r2SCAN+rVV10 gives MgAl2Sb2Se4 (space group P-3m1) (temperature: 300) a κph ∥ c (300 K, BTE, r2SCAN) of 0.58 W/(m K).
r2SCAN+rVV10 predicts that Ba2CaLaSb3 (space group P3c1) (temperature: 300) has a κph ∥ c (300 K, BTE, r2SCAN) of 0.94 W/(m K).
DFT (r2SCAN) predicts that Rb2YbBeI6 (space group Cmc2_1) (temperature: 300) has a κph ∥ c (300 K, BTE, r2SCAN) of 0.25 W/(m K).